ScMg4Zr (Pmmm) | r2SCAN meta-GGA | density of electronic states at εF 0.87 per eV per atom
Mg5AgAu4 (P4/mmm) | r2SCAN meta-GGA | density of electronic states at εF 0.27 per eV per atom
Ni5CoSe12 (C2/m) | r²SCAN+rVV10 | density of electronic states at εF 0.29 per eV per atom
Na2Au3Si2 (C2/m) | r2SCAN meta-GGA | density of electronic states at εF 0.19 per eV per atom
Ta2Co3Ga (P63/mmc) | r2SCAN meta-GGA | density of electronic states at εF 0.71 per eV per atom
CaZrAs2 (R-3m) | r2SCAN meta-GGA | density of electronic states at εF 0.12 per eV per atom
La2RuCuZn (P21/m) | r2SCAN meta-GGA | density of electronic states at εF 0.66 per eV per atom
Gd3Co11B4 (P6/mmm) | r2SCAN meta-GGA | density of electronic states at εF 0.60 per eV per atom
Na3Pd5F12 (C2/m) | r2SCAN meta-GGA | density of electronic states at εF 0.091 per eV per atom
Ga2Sn (P63/mmc) | r2SCAN meta-GGA | density of electronic states at εF 0.41 per eV per atom
Y4TiIr5 (P4/mmm) | r2SCAN meta-GGA | density of electronic states at εF 0.36 per eV per atom
Ba2Sr3As3 (P63/mcm) | r²SCAN+rVV10 | density of electronic states at εF 0.096 per eV per atom
LaRh2SnAs (P4/nmm) | r2SCAN meta-GGA | density of electronic states at εF 0.42 per eV per atom
FePt5Sb (P4/mmm) | r2SCAN meta-GGA | density of electronic states at εF 0.31 per eV per atom
CaCu2Sn2 (C2/m) | r2SCAN meta-GGA | density of electronic states at εF 0.34 per eV per atom
PdAu2Ga3 (Pmc21) | r2SCAN meta-GGA | density of electronic states at εF 0.21 per eV per atom
Ta2Ir2In (P4/mbm) | r2SCAN meta-GGA | density of electronic states at εF 0.49 per eV per atom
Pd7Pt (Fm-3m) | r2SCAN meta-GGA | density of electronic states at εF 1.51 per eV per atom
Ti4Ir2Pt3 (C2/m) | r2SCAN meta-GGA | density of electronic states at εF 0.62 per eV per atom
La2TaS6 (P21/c) | r2SCAN meta-GGA | density of electronic states at εF 0.48 per eV per atom
CaAg2Ga (Pnma) | r2SCAN meta-GGA | density of electronic states at εF 0.31 per eV per atom
Ga3Ge (I4/mmm) | r2SCAN meta-GGA | density of electronic states at εF 0.37 per eV per atom
La2RhPd3Ga4 (P-4m2) | r2SCAN meta-GGA | density of electronic states at εF 0.65 per eV per atom
Sr5CaAg6 (Immm) | r2SCAN meta-GGA | density of electronic states at εF 0.83 per eV per atom
Sr2Ni3PdAs4 (P-4m2) | r2SCAN meta-GGA | density of electronic states at εF 0.59 per eV per atom
Y5MgAg6 (Immm) | r2SCAN meta-GGA | density of electronic states at εF 0.65 per eV per atom
fluorite-type YbH2 | r2SCAN meta-GGA | density of electronic states at εF 1.13 per eV per atom
TiNiAs (P-62m) | r2SCAN meta-GGA | density of electronic states at εF 0.17 per eV per atom
BiGaO4 (Cmmm) | r2SCAN meta-GGA | density of electronic states at εF 0.008 per eV per atom
La2Zn (I4/mmm) | r2SCAN meta-GGA | density of electronic states at εF 0.70 per eV per atom
BaZn2AlSn (I4mm) | r2SCAN meta-GGA | density of electronic states at εF 0.34 per eV per atom
Ba3Cu4Ga2 (C2/m) | r2SCAN meta-GGA | density of electronic states at εF 0.60 per eV per atom